DFT results

According to HSE06 + spin-orbit coupling, holes in orthorhombic B2 S4 Sn1 (Cccm) has a max. power factor/τ (T = 300 K) of 13 ×10¹⁰ W/(m K² s), a max. power factor/τ (T = 600 K) of 27 ×10¹⁰ W/(m K² s) and a max. power factor/τ (T = 900 K) of 39 ×10¹⁰ W/(m K² s).
At the HSE06 + spin-orbit coupling level, holes in half-Heusler NbIrGe shows a max. power factor/τ (T = 300 K) of 33 ×10¹⁰ W/(m K² s), a max. power factor/τ (T = 600 K) of 97 ×10¹⁰ W/(m K² s) and a max. power factor/τ (T = 900 K) of 160 ×10¹⁰ W/(m K² s).
At the r2SCAN + spin-orbit coupling level, electrons in the conduction band of monoclinic Sb1 Se2 (C2/m) (remark: The undoped crystal's own electrons and holes change the coefficient by 10 μV/K or more up to 10¹⁸ per cm³ at 900 K, and the second set's often at heavier doping and lower temperature too. Those values hang on the gap, and on giving electrons and holes the same relaxation time. r2SCAN usually makes a gap too narrow. HSE06 gives these bands a gap of 1.14 eV) shows a max. power factor/τ (T = 300 K) of 11 ×10¹⁰ W/(m K² s), a max. power factor/τ (T = 600 K) of 29 ×10¹⁰ W/(m K² s) and a max. power factor/τ (T = 900 K) of 48 ×10¹⁰ W/(m K² s).
According to HSE06 + spin-orbit coupling, electrons in the conduction band of monoclinic As3 Br1 Hg2 (C2/c) has a max. power factor/τ (T = 300 K) of 7.2 ×10¹⁰ W/(m K² s), a max. power factor/τ (T = 600 K) of 23 ×10¹⁰ W/(m K² s) and a max. power factor/τ (T = 900 K) of 38 ×10¹⁰ W/(m K² s).
At the r2SCAN + spin-orbit coupling level, electrons in the conduction band of rhombohedral Br1 H2 Tb1 (R3̄m) shows a max. power factor/τ (T = 300 K) of 28 ×10¹⁰ W/(m K² s), a max. power factor/τ (T = 600 K) of 61 ×10¹⁰ W/(m K² s) and a max. power factor/τ (T = 900 K) of 83 ×10¹⁰ W/(m K² s).
At the r2SCAN + spin-orbit coupling level, holes in trigonal Ca3 S1 Te2 (P3̄m1) shows a max. power factor/τ (T = 300 K) of 2.8 ×10¹⁰ W/(m K² s), a max. power factor/τ (T = 600 K) of 7.2 ×10¹⁰ W/(m K² s) and a max. power factor/τ (T = 900 K) of 13 ×10¹⁰ W/(m K² s).
At the HSE06 + spin-orbit coupling level, holes in tetragonal lithium oxide (Li₂O) (P4₂/mnm) shows a max. power factor/τ (T = 300 K) of 8.3 ×10¹⁰ W/(m K² s), a max. power factor/τ (T = 600 K) of 22 ×10¹⁰ W/(m K² s) and a max. power factor/τ (T = 900 K) of 37 ×10¹⁰ W/(m K² s).
According to HSE06 + spin-orbit coupling, holes in orthorhombic As1 In1 Se3 (Cmc2₁) has a max. power factor/τ (T = 300 K) of 19 ×10¹⁰ W/(m K² s), a max. power factor/τ (T = 600 K) of 40 ×10¹⁰ W/(m K² s) and a max. power factor/τ (T = 900 K) of 54 ×10¹⁰ W/(m K² s).
At the r2SCAN + spin-orbit coupling level, holes in Rb2SnAs2 (Ibam) (remark: The undoped crystal's own electrons and holes change the coefficient by 10 μV/K or more up to 10¹⁸ per cm³ at 900 K, and the second set's often at heavier doping and lower temperature too. Those values hang on the gap, and on giving electrons and holes the same relaxation time. r2SCAN usually makes a gap too narrow) shows a max. power factor/τ (T = 300 K) of 5.8 ×10¹⁰ W/(m K² s), a max. power factor/τ (T = 600 K) of 13 ×10¹⁰ W/(m K² s) and a max. power factor/τ (T = 900 K) of 19 ×10¹⁰ W/(m K² s).
At the HSE06 level, holes in Nd2O2Se (P-3m1) shows a max. power factor/τ (T = 300 K) of 13 ×10¹⁰ W/(m K² s), a max. power factor/τ (T = 600 K) of 30 ×10¹⁰ W/(m K² s) and a max. power factor/τ (T = 900 K) of 44 ×10¹⁰ W/(m K² s).
According to HSE06 + spin-orbit coupling, holes in CdAlBiTe (R3m) has a (S²σ/τ)_max at room temperature subject to abs(S) ≥ 100 μV/K of 2.1 ×10¹⁰ W/(m K² s) and a (S²σ/τ)_max at T = 600 K subject to abs(S) ≥ 100 μV/K of 8.6 ×10¹⁰ W/(m K² s).
At the r2SCAN + spin-orbit coupling level, holes in orthorhombic Ag2 S2 Sn1 Te1 (Imm2) (remark: The undoped crystal's own electrons and holes change the coefficient by 10 μV/K or more up to 10¹⁹ per cm³ at 600 K and up to 10¹⁹ at 900 K, and the second set's often at heavier doping and lower temperature too. Those values, of which some even have their sign reversed, hang on the gap, and on giving electrons and holes the same relaxation time. r2SCAN usually makes a gap too narrow. HSE06 gives these bands a gap of 0.94 eV) shows a max. power factor/τ (T = 300 K) of 8.3 ×10¹⁰ W/(m K² s), a max. power factor/τ (T = 600 K) of 19 ×10¹⁰ W/(m K² s) and a max. power factor/τ (T = 900 K) of 32 ×10¹⁰ W/(m K² s).